Calculated properties

crystal & symmetry & method & result & lab value \\
\hline
Y2Ni6SiB & R-3m & DFT-r2SCAN & bulk modulus 151 GPa & - \\
InGaP2 & Cm & DFT-HSE06 & calculated band gap 1.71 eV & InGaP2 (phase not stated): band gap = 1.8 eV \\